r²SCAN+rVV10 shifted to the HSE06 gap predicts that RbTl2InCl4 in P2/m has a direct absorption onset at α = 1 μm⁻¹ of 2.84 eV, a calculated optical absorption onset relative to Eg of 0.06 eV, a direct absorption onset at α = 10 μm⁻¹ of 3.65 eV, a direct absorption coefficient at 589 nm of 0.00 per μm and an ideal PCE at 0.5 μm absorber thickness (direct transitions only) of 6.3 %.
r²SCAN shifted to the HSE06 gap gives In2(CN2)3 in R-3c a direct absorption onset at α = 1 μm⁻¹ of 3.98 eV, a calculated optical absorption onset relative to Eg of 0.62 eV, a direct absorption onset at α = 10 μm⁻¹ of 4.72 eV, a direct absorption coefficient at 589 nm of 0.00 per μm and an ideal PCE at 0.5 μm absorber thickness (direct transitions only) of 0.7 %.
r²SCAN+rVV10 shifted to the HSE06 gap gives RbCuScCl6 in C2 a direct absorption onset at α = 1 μm⁻¹ of 3.17 eV, a calculated optical absorption onset relative to Eg of 0.29 eV, a direct absorption onset at α = 10 μm⁻¹ of 3.85 eV, a direct absorption coefficient at 589 nm of 0.00 per μm and an ideal PCE at 0.5 μm absorber thickness (direct transitions only) of 1.1 %.
r²SCAN+U shifted to the HSE06 gap predicts that ZnNiPt2O6 in Cmmm has a direct absorption onset at α = 1 μm⁻¹ of 3.04 eV, a calculated optical absorption onset relative to Eg of 0.49 eV, a direct absorption onset at α = 10 μm⁻¹ of 3.29 eV, a direct absorption coefficient at 589 nm of 0.00 per μm and an ideal PCE at 0.5 μm absorber thickness (direct transitions only) of 4.3 %.
r²SCAN+U shifted to the HSE06 gap predicts that KNiAl2(PO4)3·2H2O in C2/c has a direct absorption onset at α = 1 μm⁻¹ of 6.09 eV, a calculated optical absorption onset relative to Eg of 0.04 eV, a direct absorption onset at α = 10 μm⁻¹ of 8.55 eV, a direct absorption coefficient at 589 nm of 0.00 per μm and an ideal PCE at 0.5 μm absorber thickness (direct transitions only) of 0.0 %.
r²SCAN shifted to the HSE06 gap predicts that RbSbBrF3 in P-1 has a direct absorption onset at α = 1 μm⁻¹ of 4.94 eV, a calculated optical absorption onset relative to Eg of 0.17 eV, a direct absorption onset at α = 10 μm⁻¹ of 5.06 eV, a direct absorption coefficient at 589 nm of 0.00 per μm and an ideal PCE at 0.5 μm absorber thickness (direct transitions only) of 0.0 %.
r²SCAN+U+rVV10 shifted to the HSE06 gap predicts that Tl2Mn3Cl8 in C2/m has a direct absorption onset at α = 1 μm⁻¹ of 4.90 eV, a calculated optical absorption onset relative to Eg of 0.14 eV, a direct absorption onset at α = 10 μm⁻¹ of 5.19 eV, a direct absorption coefficient at 589 nm of 0.00 per μm and an ideal PCE at 0.5 μm absorber thickness (direct transitions only) of 0.0 %.
r²SCAN shifted to the HSE06 gap gives RbGeSbO5 in Pna21 a direct absorption onset at α = 1 μm⁻¹ of 4.96 eV, a calculated optical absorption onset relative to Eg of 0.65 eV, a direct absorption onset at α = 10 μm⁻¹ of 5.49 eV, a direct absorption coefficient at 589 nm of 0.00 per μm and an ideal PCE at 0.5 μm absorber thickness (direct transitions only) of 0.0 %.
r²SCAN+U+rVV10 shifted to the HSE06 gap gives Fe3(PO4)2·8H2O in C2/m a direct absorption onset at α = 1 μm⁻¹ of 5.45 eV, a calculated optical absorption onset relative to Eg of 1.55 eV, a direct absorption onset at α = 10 μm⁻¹ of 6.78 eV, a direct absorption coefficient at 589 nm of 0.00 per μm and an ideal PCE at 0.5 μm absorber thickness (direct transitions only) of 0.0 %.
r²SCAN+rVV10 shifted to the HSE06 gap gives Zn(NO3)2 in R3 a direct absorption onset at α = 1 μm⁻¹ of 4.63 eV, a calculated optical absorption onset relative to Eg of 1.11 eV, a direct absorption onset at α = 10 μm⁻¹ of 4.67 eV, a direct absorption coefficient at 589 nm of 0.00 per μm and an ideal PCE at 0.5 μm absorber thickness (direct transitions only) of 0.0 %.
r²SCAN shifted to the HSE06 gap predicts that KCaNb2O6F in Imma has a direct absorption onset at α = 1 μm⁻¹ of 4.79 eV, a calculated optical absorption onset relative to Eg of 0.38 eV, a direct absorption onset at α = 10 μm⁻¹ of 5.00 eV, a direct absorption coefficient at 589 nm of 0.00 per μm and an ideal PCE at 0.5 μm absorber thickness (direct transitions only) of 0.0 %.
r²SCAN+rVV10 shifted to the HSE06 gap gives C2H6KN4O4P in Fdd2 a direct absorption onset at α = 1 μm⁻¹ of 7.01 eV, a calculated optical absorption onset relative to Eg of 0.04 eV, a direct absorption onset at α = 10 μm⁻¹ of 7.01 eV, a direct absorption coefficient at 589 nm of 0.00 per μm and an ideal PCE at 0.5 μm absorber thickness (direct transitions only) of 0.0 %.